| Formula | Space group | Case | Theory | Remark | Result |
|---|---|---|---|---|---|
| carbon | Fd-3m | substitutional nitrogen impurity next to a carbon self-interstitial | HSE | shallow levels aren't counted | maximum stable defect charge q 1 e; lowest stable net charge -1 e |
| zinc-blende cadmium(II) telluride | - | indium incorporated on the cadmium sublattice next to a tellurium monovacancy | HSE | shallow levels aren't counted | maximum stable defect charge q 3 e; lowest stable net charge -1 e |
| wurtzite AlN | P63mc | Zr on Al's site next to interstitial H | HSE | shallow levels aren't counted | maximum stable defect charge q 2 e; lowest stable net charge -1 e |
| 4H-SiC | P63mc | F on C's site next to Ga on Si's site | HSE | shallow levels aren't counted | maximum stable defect charge q 2 e; lowest stable net charge 0 e |
| zinc-blende Si0.5Ge0.5 | F-43m | boron incorporated on the silicon sublattice next to a silicon monovacancy, alloy with ordered site occupancy | HSE | B_Si–v_Si(+1) can rearrange into a lower defect; B_Si–v_Si can rearrange into a lower defect; shallow levels aren't counted | maximum stable defect charge q 1 e |
| β-gallium sesquioxide | - | iron incorporated on the gallium sublattice next to magnesium incorporated on the gallium sublattice | HSE | shallow levels aren't counted | maximum stable defect charge q 1 e; lowest stable net charge -1 e |
| α-quartz silicon(IV) oxide | - | fluorine incorporated on the oxygen sublattice | HSE | shallow levels aren't counted | maximum stable defect charge q 1 e; lowest stable net charge -1 e |
| h-boron nitride | - | carbon incorporated on the boron sublattice next to a nitrogen monovacancy | HSE | C_B–v_N can rearrange into a lower defect; shallow levels aren't counted | maximum stable defect charge q 2 e; lowest stable net charge -2 e |